DFT results

| crystal | symmetry | method | volume of the conventional unit cell (hexagonal axes, Z = 3) [Å³] | volume per atom [Å³] |
|---|---|---|---|---|
| Hf2ZrN2 | R3m | PET-MAD-S 1.6 (machine-learned potential) | 211.5 | 14.10 |